1. CsCl-type TbZn: r²SCAN bulk modulus K 64 GPa
2. CrCl3·6H2O (C2/c): r²SCAN+U+rVV10 bulk modulus K 23 GPa
3. Cu5Co13O24 (Cm): r²SCAN+U bulk modulus K 212 GPa
4. monoclinic zinc molybdenum oxide: r²SCAN bulk modulus K 148 GPa
5. BaSrAg2In2 (P-3m1): r²SCAN bulk modulus K 36 GPa
6. PtSnSb (Pmn21): GGA-PBEsol bulk modulus K 104 GPa
7. ZnCuS2 (#115): GGA-PBEsol bulk modulus K 86 GPa
8. ordered AgBSe1.5S0.5 (#5): r²SCAN bulk modulus K 81 GPa